AuLu2KO4 in P-3m1, gap: HSE06, wavelength: 589, thickness: 500 / r²SCAN+rVV10 with independent particles and HSE06's gap / independent-particle electronic dielectric constant: 4.49
alpha-sodium hexafluoroarsenate(V), gap: own, wavelength: 589, thickness: 500 / r²SCAN with independent particles and r²SCAN's gap / independent-particle electronic dielectric constant: 1.96
La2SeS2 in Pnma, gap: HSE06, wavelength: 589, thickness: 500 / r²SCAN+D4 with independent particles and HSE06's gap / independent-particle electronic dielectric constant: 7.07
Ga2CaP2 in P6_3/mmc / an independent-particle absorption spectrum (r²SCAN, shifted to HSE06's gap) / independent-particle electronic dielectric constant: 10.17 / static birefringence Δn (IPA): 0.107 / index of refraction n(λ → ∞) at the independent-particle level: 3.19 / polarization-dependent absorption edge shift: 0.61 eV / calculated energy of the absorption threshold above the fundamental gap: 1.06 eV
Al9BAsN9 in P3m1 / an independent-particle absorption spectrum (r²SCAN+rVV10, shifted to HSE06's gap) / independent-particle electronic dielectric constant: 4.67 / static birefringence Δn (IPA): 0.006 / index of refraction n(λ → ∞) at the independent-particle level: 2.16 / polarization-dependent absorption edge shift: 1.13 eV / calculated energy of the absorption threshold above the fundamental gap: 2.61 eV
Zn2GeSe2S2 in Fmm2 / r²SCAN with independent particles and HSE06's gap / independent-particle electronic dielectric constant: 6.00 / V-number: 12.0 / polarization-dependent absorption edge shift: 0.05 eV / theoretical maximum solar cell efficiency for a film 500 nm thick: 3.5 % / optical absorption coefficient α at 589 nm: 0.00 per μm
TaCuRb2S4 in Fddd / r²SCAN with independent particles and HSE06's gap / independent-particle electronic dielectric constant: 4.40 / V-number: 12.3 / polarization-dependent absorption edge shift: 0.22 eV / theoretical maximum solar cell efficiency for a film 500 nm thick: 1.9 % / optical absorption coefficient α at 589 nm: 0.00 per μm
LiGaSe2 in Pna21, gap: HSE06, wavelength: 589, thickness: 500 / r²SCAN+rVV10 with independent particles and HSE06's gap / independent-particle electronic dielectric constant: 5.40
ThNCl in P4/nmm / an independent-particle absorption spectrum (r²SCAN+D4, shifted to HSE06's gap) / independent-particle electronic dielectric constant: 5.29 / polarization-dependent absorption edge shift: 0.49 eV / calculated energy of the absorption threshold above the fundamental gap: 1.04 eV
ZrAl3ZnN5 in R3m / an independent-particle absorption spectrum (r²SCAN+rVV10, shifted to HSE06's gap) / independent-particle electronic dielectric constant: 5.38 / static birefringence Δn (IPA): 0.040 / index of refraction n(λ → ∞) at the independent-particle level: 2.32 / polarization-dependent absorption edge shift: 0.01 eV / calculated energy of the absorption threshold above the fundamental gap: 1.14 eV
TiSrCl6 in P1 / r²SCAN+rVV10 with independent particles and HSE06's gap / independent-particle electronic dielectric constant: 3.80 / V-number: 12.0 / polarization-dependent absorption edge shift: 0.08 eV / theoretical maximum solar cell efficiency for a film 500 nm thick: 1.4 % / optical absorption coefficient α at 589 nm: 0.00 per μm
ScAsP4 in P21/m / r²SCAN with independent particles and G0W0's gap / independent-particle electronic dielectric constant: 14.13 / polarization-dependent absorption edge shift: 0.30 eV / theoretical maximum solar cell efficiency for a film 500 nm thick: 18.9 %
ThTiBr4Cl4 in I-4 / r²SCAN+rVV10 with independent particles and HSE06's gap / independent-particle electronic dielectric constant: 3.94 / V-number: 12.4 / polarization-dependent absorption edge shift: 0.03 eV / theoretical maximum solar cell efficiency for a film 500 nm thick: 2.6 % / optical absorption coefficient α at 589 nm: 0.00 per μm